Simulation summary

Ag7Cu [P4/mmm], neutral vacancy on the silver sublattice (site 2 of 4), copper-rich, 32 atoms/cell; PBEsol; defect formation energy 1.01 eV
Ta2Se [P4/nmm], neutral vacancy on the selenium sublattice, Se-rich chemical potentials; r2SCAN+rVV10; unrelaxed E_form 2.93 eV; ΔM_net 0.0 μ_B
Ag2CdZrSe2Te2 [Fmm2]; r2SCAN (remark: doubtful); effective mass of electrons 0.85 m_0
CsNaLi2Te2 [P4mm]; PBEsol; formation energy per atom -1.00 eV atom⁻¹
Ba2SrZn6 [P6/mmm]; r2SCAN; Fermi-level density of states 0.69 per eV per atom
TbTi2N [Cmmm]; r2SCAN; shear modulus G 58 GPa; E-modulus 147 GPa
Co2FeAl [P4/mmm]; r2SCAN; elastic modulus c11 383 GPa; elastic modulus c12 71.2 GPa; elastic modulus c13 152 GPa; elastic modulus c33 305 GPa; elastic modulus c44 167 GPa; elastic modulus c66 78.7 GPa
NbPtGa [F-43m]; HSE06; high-frequency dielectric constant 20.4; refractive index 4.51; birefringence Δn 0.000; sub-gap reflectivity R 0.406; electronic polarizability 11.3 Å³ per formula unit
C16H28N10O10Zn [P-1]; r2SCAN+rVV10; N 2p electron count per atom (filled states) 3.2; N 2p-band center vs. VBM (occupied states) -4.68 eV; H 1s electron count per atom (filled states) 0.5; H 1s-band center vs. VBM (occupied states) -6.51 eV
YNiAl2 [Cmcm]; r2SCAN; atomic volume 17.7 Å³/atom
Mg2HgTe3 [Cc], electrons; r2SCAN+SOC; thermoelectric power at 600 K and a carrier density of 1e+18 cm⁻³ -368 μV/K; thermoelectric power at 600 K and a carrier density of 1e+19 cm⁻³ -186 μV/K; thermoelectric power at 600 K and a carrier density of 1e+20 cm⁻³ -95 μV/K
KCuP3O9 [P1]; r2SCAN+U; magnetic moment on the copper atom 0.80 μ_B
orthorhombic Ti3Sn; r2SCAN; Fermi-level density of states 0.56 per eV per atom
Y3CSb [Cmmm]; r2SCAN; ratio of absorption cross-section to particle volume for a small sphere suspended in water at wavelengths of 400 to 700 nm 14 μm²/μm³; ratio of absorption cross-section to particle volume for a small sphere suspended in water at wavelengths of 700 to 1350 nm 8.8 μm²/μm³
Sn2Si6C7Ge [R3m], neutral germanium-on-carbon antisite (site 7 of 7), 48-atom supercell, referenced to the pure elements; PBEsol; defect formation energy 1.39 eV
VCr2Pt9 [P4/mmm]; r2SCAN+SOC; spin magnetization μ₀M 0.47 T